{"formula": "(C₆H₄O₂)(C₆I₂F₄)", "sg": "P-1, No. 2", "xc": "r²SCAN with spin–orbit coupling", "r2SCAN band gap with spin-orbit coupling [eV]": 1.04}
{"formula": "MnFe₃B₄", "sg": "Pm, No. 6", "xc": "DFT-r2SCAN", "net magnetization [T]": 1.52, "spin polarization at EF [%]": -22}
{"formula": "EuMnSbF", "sg": "Pmmn", "case": "at 4.5 GPa", "xc": "DFT-r2SCAN", "minimum optical phonon frequency ω_min at the Γ point (imaginary modes negative) [cm-1]": 74.78}
{"formula": "La₂Ag₂O₂TeSe", "sg": "P4mm, No. 99", "xc": "DFT-r2SCAN", "n-type DOS effective mass [m₀]": 0.31, "300 K effective density of conduction-band states NC [cm^-3]": 4.4e+18, "energy distance from the lowest conduction band to the next [eV]": 0.75, "effective mass of a hole (m*h) [m₀]": 0.57, "hole DOS mass mdh [m₀]": 1.8, "300 K effective density of valence-band states NV [cm^-3]": 6e+19}
{"formula": "TlSnSbBr₆", "sg": "P4₂nm, No. 102", "xc": "r²SCAN+rVV10", "average volume per atom [Å^3/atom]": 36.8}
{"formula": "monoclinic Nb₂O₅(111)/hexagonal CdS(11-20) interface", "xc": "r²SCAN+rVV10", "work of separation W_sep [J/m²]": 0.516, "minimum atom–atom distance between film and substrate [Å]": 2.24, "interface dipole (ID) [eV]": 0.310}
{"formula": "MgNi2Cu", "sg": "I4/mmm", "xc": "DFT-r2SCAN", "optical absorption per unit volume of a small spherical particle in water between 400 and 700 nm [μm²/μm³]": 20, "optical absorption per unit volume of a small spherical particle in water between 700 and 1350 nm [μm²/μm³]": 5.6}
{"formula": "AgGaₓIn₁₋ₓO₂ (x = 0.733)", "sg": "R-3m, No. 166", "case": "chemically disordered alloy", "xc": "DFT-HSE06", "computed E_gap [eV]": 1.86}
{"formula": "LaCl₂F", "sg": "C2/c, No. 15", "xc": "DFT-r2SCAN", "main component Vzz of the EFG tensor at La [×10²¹ V/m²]": -10.8, "asymmetry parameter η of the La EFG tensor": 0.65, "magnitude of e²qQ/h at the La site [MHz]": 54.0, "highest La NQR frequency [MHz]": 11.0, "main component Vzz of the EFG tensor at Cl [×10²¹ V/m²]": -5.38, "asymmetry parameter η of the Cl EFG tensor": 0.56}
{"formula": "Mo₃Se₄S₂", "sg": "P3m1, No. 156", "case": "holes", "xc": "r²SCAN with spin–orbit coupling", "remark": "The undoped crystal's own electrons and holes change the coefficient by 10 μV/K or more up to 10¹⁸ per cm³ at 600 K and up to 10¹⁹ at 900 K, and the second set's often at heavier doping and lower temperature too. Those values, of which some even have their sign reversed, hang on the gap, and on giving electrons and holes the same relaxation time. r2SCAN usually makes a gap too narrow. HSE06 gives these bands a gap of 0.83 eV", "(S²σ/τ)_max at room temperature [×10¹⁰ W/(m K² s)]": 6.2, "(S²σ/τ)_max at T = 600 K [×10¹⁰ W/(m K² s)]": 19, "(S²σ/τ)_max at T = 900 K [×10¹⁰ W/(m K² s)]": 35}
{"formula": "Ti₂Se₃", "sg": "R-3, No. 148", "xc": "DFT-HSE06", "max abs(m) in Ti atomic spheres [μB]": 0.82}
{"formula": "HfTiCr₄", "sg": "F-43m, No. 216", "xc": "DFT-r2SCAN", "K0 [GPa]": 206}
{"formula": "TaCo₆Al₅", "sg": "Cmmm, No. 65", "xc": "DFT-r2SCAN", "remark": "doubtful", "minimum optical phonon frequency ω_min at the Γ point (imaginary modes negative) [cm-1]": 147.6}
{"formula": "Ba3Pt8Ag", "sg": "R3m", "xc": "DFT-r2SCAN", "5p orbital population per Ba atom (occupied states)": 6.0, "occupied Ba 5p band center relative to the Fermi level [eV]": -13.06, "5d orbital population per Pt atom (occupied states)": 9.1, "occupied Pt 5d band center relative to the Fermi level [eV]": -2.87, "4d orbital population per Ag atom (occupied states)": 9.9, "occupied Ag 4d band center relative to the Fermi level [eV]": -4.20}
{"formula": "Mg₃HfZr", "sg": "P6₃mc, No. 186", "xc": "DFT-r2SCAN", "closest Hf–Hf contact distance [Å]": 3.07, "closest Mg–Mg contact distance [Å]": 3.07, "closest Zr–Zr contact distance [Å]": 3.07}
{"formula": "Cr₂GeC", "sg": "P6₃/mmc, No. 194", "xc": "DFT-r2SCAN", "average volume per atom [Å^3/atom]": 11.8}
{"formula": "La₃Ni₂Zn₄", "sg": "C2/m, No. 12", "xc": "DFT-r2SCAN", "imaginary part of the dielectric constant due to interband transitions at 0.5 eV": 94, "imaginary part of the dielectric constant due to interband transitions at 0.75 eV": 60, "imaginary part of the dielectric constant due to interband transitions at 1 eV": 47, "imaginary part of the dielectric constant due to interband transitions at 1.25 eV": 30, "imaginary part of the dielectric constant due to interband transitions at 1.5 eV": 20, "imaginary part of the dielectric constant due to interband transitions at 2 eV": 15}
{"formula": "C₁₈H₁₂O₁₄Y₂", "sg": "P-1, No. 2", "xc": "r²SCAN+rVV10", "elastic tensor component C45 [GPa]": -3.4, "elastic tensor component C46 [GPa]": 0.2, "elastic tensor component C56 [GPa]": -1.3}
{"formula": "Zr5BiP2", "sg": "I4/mcm", "xc": "DFT-r2SCAN", "4d orbital population per Zr atom (occupied states)": 3.2, "occupied Zr 4d band center relative to the Fermi level [eV]": -1.94, "6s orbital population per Bi atom (occupied states)": 1.5, "occupied Bi 6s band center relative to the Fermi level [eV]": -11.80, "6p orbital population per Bi atom (occupied states)": 3.6, "occupied Bi 6p band center relative to the Fermi level [eV]": -3.50}
{"formula": "ZnTe", "case": "pair made of a Zn vacancy defect and a Te vacancy defect", "xc": "DFT-HSE06", "(0/2-) CTL above the VBM [eV]": 1.59, "(0/2-) CTL below the CBM [eV]": 0.65}
{"formula": "Hf₅PdSn₃", "sg": "P6₃/mcm, No. 193", "xc": "DFT-r2SCAN", "real dielectric function ε1(633 nm)": 3.4, "imaginary permittivity ε″ at 633 nm": 19}
{"formula": "cubic AcH₂(110)/orthorhombic MgTe₂O₅(001) interface", "xc": "r²SCAN+rVV10", "minimum atom–atom distance between film and substrate [Å]": 0.97, "interface dipole (ID) [eV]": -1.63}
{"formula": "La₂Ni₃", "sg": "Immm, No. 71", "xc": "DFT-r2SCAN", "formation energy from the elements [eV atom⁻¹]": -0.27}
{"formula": "CsBa2Cr2F11", "sg": "I4/mmm", "xc": "r²SCAN+U", "magnitude of e²qQ/h at the Ba site [MHz]": 8.06, "highest Ba NQR frequency [MHz]": 4.03, "main component Vzz of the EFG tensor at Cr [×10²¹ V/m²]": 1.09, "asymmetry parameter η of the Cr EFG tensor": 0.00, "magnitude of e²qQ/h at the Cr site [MHz]": 3.95, "highest Cr NQR frequency [MHz]": 1.98}
{"formula": "Mg₂PtIn₈", "sg": "P4/mmm, No. 123", "xc": "DFT-r2SCAN", "real dielectric function ε1(633 nm)": -35, "imaginary permittivity ε″ at 633 nm": 24}
{"formula": "TlIn₅S₆", "sg": "P2₁/m, No. 11", "xc": "r²SCAN+rVV10", "main component Vzz of the EFG tensor at Tl [×10²¹ V/m²]": 6.22, "asymmetry parameter η of the Tl EFG tensor": 0.27}
{"formula": "LiGa₄AlTe₈", "sg": "P-42m, No. 111", "xc": "r²SCAN+rVV10", "main component Vzz of the EFG tensor at Li [×10²¹ V/m²]": -0.057, "asymmetry parameter η of the Li EFG tensor": 0.00, "magnitude of e²qQ/h at the Li site [MHz]": 0.055, "highest Li NQR frequency [MHz]": 0.028, "main component Vzz of the EFG tensor at Ga [×10²¹ V/m²]": -3.79, "asymmetry parameter η of the Ga EFG tensor": 0.77}
{"formula": "K2CdGe", "sg": "Cmcm", "xc": "DFT-HSE06", "computed minimum direct band gap [eV]": 0.771}
{"formula": "NaLiMo₂O₂Br₂F₈", "sg": "P-1, No. 2", "xc": "rev-vdW-DF2", "formation energy from the elements [eV atom⁻¹]": -2.31}
{"formula": "MoRu₂Co", "sg": "P4/mmm, No. 123", "xc": "DFT-PBEsol", "remark": "without LO-TO splitting", "highest phonon wavenumber at q = 0 (without LO–TO splitting) [cm-1]": 201}
{"formula": "La₂AgAlS₅", "sg": "Cmc2₁, No. 36", "xc": "r²SCAN shifted to the HSE06 gap", "computed optical absorption onset relative to Eg [eV]": 0.10, "lowest photon energy with direct absorption coefficient α_dir ≥ 10 μm⁻¹ [eV]": 3.44, "α_direct at λ = 589 nm [per μm]": 0.00, "ideal solar cell efficiency η (thickness L = 0.5 μm, direct absorption) [%]": 15.9}
{"formula": "Th5Np3S8", "sg": "R-3m", "xc": "DFT-r2SCAN", "average volume per atom [Å^3/atom]": 23.0}